Crystal	Space group	System	Theory	Result
Ga1 La1 O1 S2	#29	-	r²SCAN	conduction-band Fröhlich electron–phonon coupling constant 2.67; polaron binding energy for electrons 116 meV; m*_pol (electron) 2.7 m₀; dimensionless Fröhlich hole–phonon coupling constant 2.26; polaron binding energy for holes 98 meV; m_pol (holes) 1.9 m₀
Ca5 Se4 Te1	#87	-	r²SCAN+rVV10	stiffness matrix element C11 108 GPa; stiffness matrix element C12 26.2 GPa; stiffness matrix element C13 17.9 GPa; stiffness matrix element C33 115 GPa; stiffness matrix element C44 27.1 GPa; stiffness matrix element C66 35.5 GPa
Ga1 Ru2 Sc2	#127	-	r²SCAN	Im ε_inter at ħω = 0.5 eV 27; Im ε_inter at ħω = 0.75 eV 27; Im ε_inter at ħω = 1 eV 31; Im ε_inter at ħω = 1.25 eV 34; Im ε_inter at ħω = 1.5 eV 32; Im ε_inter at ħω = 2 eV 26
LaNi2Zn3	Amm2	(011) surface	RPBE	non-dissociative N₂ adsorption energy with the RPBE functional -0.39 eV